DFT results

formula & symmetry & system & method & remark & result & lab value \\
\hline
Sr2Ca3Au4 & P21/c & - & r2SCAN & - & electrons per atom (filled shells, Au 5d) 9.9; band centre from the Fermi level (filled shells, Au 5d) -4.81 eV & - \\
anti-rutile dititanium nitride & - & neutral Ti-site vacancy, under titanium-rich conditions & r2SCAN & - & unrelaxed formation energy 4.19 eV; change of net moment 0.0 μB & - \\
TaFeCo2 & No. 123 & - & r2SCAN & - & mean Bader charge (Ta) 1.18 e; mean Bader charge (Fe) -0.05 e; mean Bader charge (Co) -0.57 e & - \\
Sr3Bi2 & R-3 & - & PBEsol & - & volume 39 Å³ per atom & - \\
CsBiVI6 & No. 149 & - & r2SCAN+U+rVV10 & - & hole mass (in the ab plane) 5.6 m_e; hole mass (along c) 11 m_e & - \\
Cu2ZnSiSe4 (copper zinc silicon selenide) & No. 31 & at 300 kelvin & r2SCAN & - & cubic forces at classical thermal displacements percent of harmonic 21; four phonon percent of heat carrying phonons scattering 13; tunnelling percent of conductivity 3 & - \\
Dy2O3 (dysprosium(III) oxide) & No. 206 & - & LDA & - & formation energy -3.9 eV per atom & formation enthalpy = -1863.1 kJ/mol (298 K) \\
BaMg2Pd & Cmcm & - & r2SCAN & metallic, and in good metals electrons carry most of the heat & bulk over shear modulus 1.83; longitudinal sound speed 3.57 km/s; transverse sound speed 2.01 km/s; mean sound speed 2.24 km/s; Debye temperature 221 K; minimum lattice thermal conductivity 0.46 W/(m K) & - \\
Tl3DySc2S6 & No. 12 & - & r2SCAN & - & electron effective mass 0.90 electron masses & - \\
Y2WMnSi2C & No. 8 & - & r2SCAN & - & band centre from the Fermi level (filled shells, Si 3p) -3.28 eV; electrons per atom (filled shells, C 2p) 3.3; band centre from the Fermi level (filled shells, C 2p) -3.61 eV & - \\
wolframite-type indium orthovanadate & No. 13 & - & r2SCAN & - & energy above hull 57 meV/atom; cohesive energy 5.30 eV/atom; density 5.79 g/cm³ & InVO4 (phase not stated): density = 4.61 g/cm³ (crystalline phase) \\
InAl7N5AsP2 & No. 6 & - & MACE-MPA-0 (machine-learned potential) & - & volume 15 Å³ per atom & - \\
Ca2Ag2In & No. 127 & - & r2SCAN & - & mean Bader basin volume (Ca) 14.8 Å³; mean Bader basin volume (Ag) 30.3 Å³; mean Bader basin volume (In) 35.4 Å³ & - \\
C16H30N2O4 & No. 5 & - & r2SCAN with spin–orbit coupling & - & valence spin splitting 1 meV; conduction spin splitting 0.00 meV & - \\
Sc3CoNi8 & No. 160 & - & r2SCAN & - & formation energy -0.4 eV per atom & - \\
Tm3U2O10 & No. 12 & - & r2SCAN+U & - & electron mass (normal to the ab plane) 1.4 m_e; electron mass (along b) 2.4 m_e & - \\